Simulation summary

trigonal MoCrB4 in P3m1 / DFT (r2SCAN) / formation energy from the elements: -0.39 eV per atom
C20H10N2 in P-1, at 4 GPa / SCC-DFTB+LJ (tight binding) / conduction-band effective mass: 8.34 m0
triclinic ordered Ga1.75Al0.25O3 (010) surface in P-1, terminated by O over Ga, O, Ga, 2 O, Ga, O, Ga, O, O and Al, from the bulk band edges / hybrid DFT (HSE06) / surface ionisation energy: 8.64 eV
amorphous B0.7Sr0.3O1.35–4H-SiC interface / r2SCAN with hybrid band edges (remark: a learned potential made the glass) / barrier height for holes going from 4H-SiC to B0.7Sr0.3O1.35: 3.179 eV
orthorhombic UPdSi in Pnma / DFT (r2SCAN) / density: 10.7 g/cm3
hexagonal La3MgAlTe7 in P63 / r2SCAN+rVV10 / conduction-band effective mass: 1.30 m0
monoclinic Sr3Co2NbO9 in C2 / r2SCAN+U and HSE06 (remark: signs depend on the cell's orientation) / piezoelectric coefficient d34: 72.6 pC/N / piezoelectric coefficient d36: 74.6 pC/N
rhombohedral K3NaVCl6 in R-3c / r2SCAN+U+rVV10 / AFM–PM transition temperature T_N: 1.6 K / magnetic transition temperature from mean-field theory (MFT): 2.4 K / Weiss constant θ: -1.8 K / bandwidth of the spin-wave dispersion: 0.45 meV / maximum magnon propagation speed: 0.33 km/s / slowest magnon speed: 0.18 km/s